Calculated properties

Compound	Space group	Functional	Result	experimental value
LiOH·H2O	C2/m, #12	r2SCAN+rVV10	energy above hull 0.0 meV/atom; cohesive energy 3.78 eV/atom; density 1.59 g/cm³	density = 1.51 g/cm³ (293 K)
LuNbO4 (lutetium niobate)	P2/c, #13	r²SCAN	mean on site force constant (Lu) 210 N/m; mean on site force constant (Nb) 560 N/m; mean on site force constant (O) 225 N/m	-